Calculated properties

r2SCAN+rVV10 gives tetragonal iron niobium antimonide (Fe<sub>2</sub>NbSb) in P-4m2 a cell volume V of 312.2 Å³, a number of formula units Z of 5 and a volume per atom of 15.61 Å³.
PBEsol gives tetragonal lead zirconium titanium oxide (Pb<sub>2</sub>ZrTiO<sub>6</sub>) in P4/mmm a cell volume V of 131.9 Å³, a number of atoms in the cell of 10 and a volume per atom of 13.19 Å³.